Calculations on orthorhombic YMgZn (Pnma) with r2SCAN yield an average volume per atom of 22.2 Å³ per atom.

Calculations on CsCu2H3 (Cmcm) with r2SCAN yield an energy above the convex hull of 33 meV per atom, a cohesive energy (E_coh) of 2.68 eV atom⁻¹ and a density of 4.20 g cm⁻³.

With HSE06, we obtain for MnIr3 (P2/m) a formation enthalpy of -0.21 eV atom⁻¹.

With MACE-MPA-0 (machine-learned potential), we obtain for trigonal Li₅Cd₄ (P3̄m1) a formation enthalpy of -0.25 eV atom⁻¹.